Calculated properties

At the r2SCAN level, tetragonal SrRh2Ga2B (P4/mmm, no. 123) shows a shortest Rh–B distance of 2.08 Å, a shortest Rh–Ga distance of 2.60 Å and a shortest Sr–B distance of 2.91 Å. According to PBEsol, trigonal CsKPb2As2 (P3m1, no. 156) has a computed E_g of 0.54 eV. According to r2SCAN, hexagonal La3CoIn (P63/mmc, no. 194) has a real part of the dielectric constant at a wavelength of 633 nm of -3.9 and an imaginary dielectric function ε_2(633 nm) of 19. At the HSE06 level, N on O's site next to Y on Zr's site in monoclinic ZrO2 (P21/c) shows a transition level (3+/4+) above E_v of 0.95 eV, a transition level (3+/4+) below E_c of 4.26 eV, a transition level (+/3+) above E_v of 1.69 eV, a transition level (+/3+) below E_c of 3.51 eV, a transition level (2−/+) above E_v of 2.12 eV and a transition level (2−/+) below E_c of 3.09 eV. At the r2SCAN level, tetragonal Sb2CrO2S3 (I4/mmm, no. 139) (non-spin-polarized) shows a computed E_g of 0.00 eV. At the r2SCAN+rVV10 and r2SCAN level, rhombohedral Bi2TeSe2 (R3m, no. 160) shows an electron–LO-phonon coupling constant α_e of 0.428, an electron polaron binding energy E_p of 7.4 meV, an electron polaron mass of 0.17 m_0, a valence-band Fröhlich constant of 0.589, a hole polaron binding energy of 10 meV and an effective mass of the hole polaron of 0.35 m_0. According to r2SCAN+U, Li2CuF4 (P4122) has an occupation n_3d per Cu atom of 9.1, a centre of gravity of the occupied Cu 3d states with respect to the top of the valence band of -2.63 eV, an occupation n_2p per F atom of 5.8 and a centre of gravity of the occupied F 2p states with respect to the top of the valence band of -2.78 eV. At the r2SCAN level, orthorhombic Be3WN4 (Pmn21, no. 31) shows an average volume per atom of 8.9 Å^3/atom. According to r2SCAN, orthorhombic BaCdO2 (Pnma, no. 62) has a one-dimensional rms displacement of Ba atoms at 0 K of 0.036 Å, a one-dimensional rms displacement of Cd atoms at 0 K of 0.038 Å and a one-dimensional rms displacement of O atoms at 0 K of 0.063 Å. At the r2SCAN+rVV10 with HSE06 band edges level, the KTaO3 (100) (Pm-3m)/ZnSe (100) (F-43m) interface, lattice match 2 shows a ΔE_v (film relative to the substrate) of -1.03 eV and a ΔE_c (film relative to the substrate) of 0.0549 eV. According to SCAN+rVV10, tetragonal La3Al2 (P4/mbm, no. 127) has a D(E) averaged from about 0.4 eV below to about 0.4 eV above E_F of 1.132 states/eV per atom. According to HSE06, corrected for spin-orbit coupling, orthorhombic OsB2 has a ΔH_f of -0.26 eV atom⁻¹. At the r2SCAN+rVV10 level, tetragonal Cs2KAg2Br7 (I4/mmm, no. 139) shows an average QTAIM charge of Cs of 0.85 e, an average QTAIM charge of K of 0.88 e, an average QTAIM charge of Ag of 0.64 e and an average QTAIM charge of Br of -0.55 e. According to r2SCAN, hexagonal Hf5Sn3N (P63/mcm, no. 193) has a N(E_F) of 0.40 per eV per atom. At the r2SCAN level, the (01-12) surface of MgHgO2 (R-3m) shows a surface ionization potential of 6.08 eV. According to r2SCAN, amorphous Al0.6Nd0.4O1.09N0.27 on GaN (remark: a learned potential made the glass) has a density of the insulating layer of 4.773 g/cm3 and an insulator ε_∞ of 3.656.